r²SCAN+D4 run on La3AlC3 (Pmma) finished: mass per unit volume = 5.23 g/cc, energy relative to the most stable decomposition products = -12 meV per atom, N(EF) = 0.48 per eV per atom
r2SCAN meta-GGA run on Sn2Ag2Sr3P4 (P-3m1), on the lattice of Sr3Ag2Zn2P4 finished: minimum optical phonon frequency ω_min at the Γ point (imaginary modes negative) = 31.15 cm^-1
r2SCAN meta-GGA run on yttrium heptatantalate (P-6c2) finished: hole effective mass mh* in the (001) plane = 7.7 m₀, hole effective mass along the c axis = 11 m₀
SOGGA run on SnPb7S8 (Fm-3m) finished: E_f = -0.52 eV per atom
r2SCAN meta-GGA run on Zr3GaN4 (Pm-3m), (110) slab finished: work function = 2.59 eV
HSE06+SOC run on molybdenum disulfide (P63/mmc), p-type transport finished: thermopower at 900 K for a doping level of 1e+18 cm⁻³ = 630 μV/K, thermopower at 900 K for a doping level of 1e+19 cm⁻³ = 432 μV/K, thermopower at 900 K for a doping level of 1e+20 cm⁻³ = 243 μV/K, thermopower at 900 K for a doping level of 1e+21 cm⁻³ = 124 μV/K
r2SCAN meta-GGA run on V2Ti4C3As3 (C2/c) finished: Ti 3d projected DOS at the Fermi level (states/eV per Ti atom) = 0.65, V 3d projected DOS at the Fermi level (states/eV per V atom) = 0.95, C 2p projected DOS at the Fermi level (states/eV per C atom) = 0.11, As 4s projected DOS at the Fermi level (states/eV per As atom) = 0.015, As 4p projected DOS at the Fermi level (states/eV per As atom) = 0.36
GGA-PBEsol run on ordered PbSe0.5Te0.5 (Pmm2), +1.6% uniaxial strain along [010] finished: minimum optical phonon frequency ω_min at the Γ point (imaginary modes negative) = -44.84 cm^-1
r²SCAN+rVV10 run on monolayer MoSi2N4 on Ta(111) finished: unrelaxed W_sep = 0.618 J/m^2, interfacial separation d_int = 2.53 Å, work function Φ of the contact = 3.94 eV, change in vacuum level upon adsorption of the 2D material = -0.530 eV
HSE06 hybrid DFT run on SrBaS2O8 (R-3), at 5 GPa finished: calculated energy gap = 8.29 eV
r2SCAN meta-GGA run on Ti4Pd4Au (I4/mmm) finished: E_f = -0.49 eV per atom
GGA-PBEsol run on BaPt2In (P63/mmc), (10-10) surface, 8.0 Å film finished: surface energy σ = 1.27 J/m^2
HISS run on InGa6N7 (R3) finished: calculated energy gap = 3.33 eV
r²SCAN+rVV10 run on Ba5PtSe4 (I4/mmm) finished: E_f = -2.04 eV per atom
r2SCAN meta-GGA run on SrCu2CdF8 (I-4) finished: hole effective mass mh* in the (001) plane = 23 m₀
r2SCAN meta-GGA run on CuCaF5 (P21/c) finished: density of states effective mass for electrons = 12 m₀, effective conduction band density of states (300 K) = 9.9e+20 cm^-3, energy distance to the next-lowest conduction band with the same spin orientation = 0.00 eV, hole eff. mass = 13 m₀, valence-band density-of-states effective mass = 13 m₀, NV (300 K) = 1.2e+21 cm^-3